Q: What does DFT (r2SCAN) give for Cr₂RuC [R3m]?
A: The colour parameter L* is 86, the a* value is 0.00, the colour coordinate b* is 1 and the C*_ab is 1.

Task: estimate the DFT (r2SCAN) result for Mg₅Zn₂Sn [I4/mcm].
Answer: colour parameter L* 90, a* value 0.00, colour coordinate b* 1 and C*_ab 1

Task: estimate the DFT (r2SCAN) result for HfPdGa [P-62m].
Answer: colour parameter L* 79, a* value -3, colour coordinate b* 3 and C*_ab 4

Q: What does DFT (r2SCAN) give for Hf₄AlAs [I422]?
A: The colour parameter L* is 75, the a* value is -1, the colour coordinate b* is 2 and the C*_ab is 2.

Q: What does DFT (r2SCAN) give for Ca₂MgZn₃Sn₄ [P-4m2]?
A: The colour parameter L* is 79, the a* value is -3, the colour coordinate b* is -4 and the C*_ab is 5.

Task: estimate the DFT (r2SCAN) result for Ta₂NiB₂ [Immm].
Answer: colour parameter L* 74, a* value 3, colour coordinate b* 1 and C*_ab 3

Q: What does DFT (r2SCAN) give for Ni₅CuZn₄ [P4/mmm]?
A: The colour parameter L* is 81, the a* value is -2, the colour coordinate b* is 13 and the C*_ab is 13.

Task: estimate the DFT (r2SCAN) result for WMn4Ru [F-43m].
Answer: colour parameter L* 83, a* value 0.00, colour coordinate b* 3 and C*_ab 3

Q: What does DFT (r2SCAN) give for IrZn₄Ga [C2/c]?
A: The colour parameter L* is 80, the a* value is -1, the colour coordinate b* is 4 and the C*_ab is 4.

Task: estimate the DFT (r2SCAN) result for HfZrSi₂ [Amm2].
Answer: colour parameter L* 74, a* value 2, colour coordinate b* 2 and C*_ab 3

Task: estimate the DFT (r2SCAN) result for LaRh₂As₂ [C2/m].
Answer: colour parameter L* 73, a* value 1, colour coordinate b* 5 and C*_ab 5

Task: estimate the DFT (r2SCAN) result for BaSr₂Ga₂Si₂ [Immm].
Answer: colour parameter L* 71, a* value -2, colour coordinate b* 0.00 and C*_ab 2

Q: What does DFT (r2SCAN) give for Sc₂Mg₂Cu₃ [R-3m]?
A: The colour parameter L* is 77, the a* value is 1, the colour coordinate b* is 10 and the C*_ab is 10.

Task: estimate the DFT (r2SCAN) result for Ni₂AuSe₃ [P-3m1].
Answer: colour parameter L* 81, a* value 1, colour coordinate b* 3 and C*_ab 3

Q: What does r2SCAN+rVV10 give for Sc4Te5Se [C2/m]?
A: The colour parameter L* is 71, the a* value is -3, the colour coordinate b* is 12 and the C*_ab is 12.

Task: estimate the DFT (r2SCAN) result for La₂Cu₂Zn₃ [C2/m].
Answer: colour parameter L* 85, a* value -2, colour coordinate b* 2 and C*_ab 3

Q: What does DFT (r2SCAN) give for LaMgCu₂Si₂ [P-3m1]?
A: The colour parameter L* is 73, the a* value is 1, the colour coordinate b* is -2 and the C*_ab is 2.

Task: estimate the r2SCAN+rVV10 result for Ca₂YMgTe₄ [P2/m].
Answer: colour parameter L* 49, a* value 0.00, colour coordinate b* -10 and C*_ab 10

Q: What does DFT (r2SCAN) give for BaCu₃Zn₂ [P6/mmm]?
A: The colour parameter L* is 86, the a* value is 3, the colour coordinate b* is 20 and the C*_ab is 20.

Task: estimate the DFT (r2SCAN) result for AuSbSe [Pm].
Answer: colour parameter L* 82, a* value 1, colour coordinate b* 1 and C*_ab 2

Q: What does DFT (r2SCAN) give for Sr2MgSbO6 [R-3]?
A: The colour parameter L* is 20, the a* value is -5, the colour coordinate b* is -14 and the C*_ab is 14.

Task: estimate the DFT (r2SCAN) result for V6GeP [Pm-3].
Answer: colour parameter L* 82, a* value 0.00, colour coordinate b* 2 and C*_ab 2

Q: What does DFT (r2SCAN) give for Sr₂Pt₃Ge [R-3m]?
A: The colour parameter L* is 82, the a* value is 1, the colour coordinate b* is 8 and the C*_ab is 8.

Q: What does DFT (r2SCAN) give for Cu₃SnSe₃S [Cm]?
A: The colour parameter L* is 54, the a* value is 2, the colour coordinate b* is -1 and the C*_ab is 2.

Task: estimate the DFT (r2SCAN) result for La4Pd12Sn [Im-3m].
Answer: colour parameter L* 74, a* value 0.00, colour coordinate b* -3 and C*_ab 3

Task: estimate the r2SCAN+rVV10 result for Sr₂PdPtBi₄ [Amm2].
Answer: colour parameter L* 74, a* value 2, colour coordinate b* 7 and C*_ab 7

Task: estimate the DFT (r2SCAN) result for Sr₂CuAu₂ [Immm].
Answer: colour parameter L* 81, a* value 0.00, colour coordinate b* 12 and C*_ab 12

Q: What does DFT (r2SCAN) give for Y₃Al₂Sn₂ [Immm]?
A: The colour parameter L* is 76, the a* value is -2, the colour coordinate b* is 4 and the C*_ab is 5.

Q: What does DFT (r2SCAN) give for Ti₂In [I4/mmm]?
A: The colour parameter L* is 76, the a* value is 1, the colour coordinate b* is 1 and the C*_ab is 1.

Task: estimate the DFT (r2SCAN) result for Y6GeC2S3 [C2/m].
Answer: colour parameter L* 63, a* value 0.00, colour coordinate b* 6 and C*_ab 6

Task: estimate the DFT (r2SCAN) result for Y₃Mg₃IrPdCu [P-6].
Answer: colour parameter L* 81, a* value 1 and colour coordinate b* 4

Q: What does DFT (r2SCAN) give for TiVRuAl [F-43m]?
A: The colour parameter L* is 76, the a* value is -1, the colour coordinate b* is -8 and the C*_ab is 8.